{"formula": "rhombohedral In₂Pd₂Ti₃", "sg": "R3̄m", "xc": "r2SCAN", "electrons per atom (filled shells, In 5p)": 2.6, "band centre from the Fermi level (filled shells, In 5p) [eV]": -3.07}
{"formula": "tetragonal NbSiP", "sg": "I4/mmm", "xc": "r2SCAN", "electrons per atom (filled shells, Nb 4d)": 4.5, "band centre from the Fermi level (filled shells, Nb 4d) [eV]": -3.23, "electrons per atom (filled shells, Si 3p)": 2.7, "band centre from the Fermi level (filled shells, Si 3p) [eV]": -4.89, "electrons per atom (filled shells, P 3p)": 3.5, "band centre from the Fermi level (filled shells, P 3p) [eV]": -4.41}
{"formula": "tetragonal Pt₃TcPu₂Si₄", "sg": "P4̄m2", "xc": "r2SCAN", "electrons per atom (filled shells, Pt 5d)": 8.9, "band centre from the Fermi level (filled shells, Pt 5d) [eV]": -4.59, "electrons per atom (filled shells, Si 3p)": 2.7, "band centre from the Fermi level (filled shells, Si 3p) [eV]": -3.99}
{"formula": "orthorhombic CuLaSi₂", "sg": "Cmcm", "xc": "r2SCAN", "electrons per atom (filled shells, La 5d)": 2.3, "band centre from the Fermi level (filled shells, La 5d) [eV]": -2.91, "electrons per atom (filled shells, La 4f)": 0.2, "band centre from the Fermi level (filled shells, La 4f) [eV]": -2.04, "electrons per atom (filled shells, Cu 3d)": 9.6, "band centre from the Fermi level (filled shells, Cu 3d) [eV]": -4.04}
{"formula": "tetragonal FeZr₄", "sg": "I4/m", "xc": "r2SCAN", "electrons per atom (filled shells, Zr 4d)": 3.1, "band centre from the Fermi level (filled shells, Zr 4d) [eV]": -1.58, "electrons per atom (filled shells, Fe 3d)": 6.9, "band centre from the Fermi level (filled shells, Fe 3d) [eV]": -1.78}
{"formula": "Nb4Co2C", "sg": "Fd-3m", "xc": "r2SCAN", "electrons per atom (filled shells, Nb 4d)": 4.2, "band centre from the Fermi level (filled shells, Nb 4d) [eV]": -2.46, "electrons per atom (filled shells, Co 3d)": 7.7, "band centre from the Fermi level (filled shells, Co 3d) [eV]": -2.33, "electrons per atom (filled shells, C 2p)": 3.2, "band centre from the Fermi level (filled shells, C 2p) [eV]": -4.08}
{"formula": "monoclinic Sr₃AsN", "sg": "P2₁/m", "xc": "r²SCAN+rVV10", "electrons per atom (filled shells, As 4s)": 1.8, "band centre from the valence band top (filled shells, As 4s) [eV]": -9.18, "electrons per atom (filled shells, As 4p)": 4.9, "band centre from the valence band top (filled shells, As 4p) [eV]": -1.14, "electrons per atom (filled shells, N 2p)": 4.8, "band centre from the valence band top (filled shells, N 2p) [eV]": -0.60}
{"formula": "Ca2BiNbO6", "sg": "Cmc21", "xc": "r2SCAN", "electrons per atom (filled shells, Bi 6s)": 1.7, "band centre from the valence band top (filled shells, Bi 6s) [eV]": -7.95, "electrons per atom (filled shells, Bi 6p)": 1.4, "band centre from the valence band top (filled shells, Bi 6p) [eV]": -3.15, "electrons per atom (filled shells, Nb 4d)": 2.7, "band centre from the valence band top (filled shells, Nb 4d) [eV]": -3.74}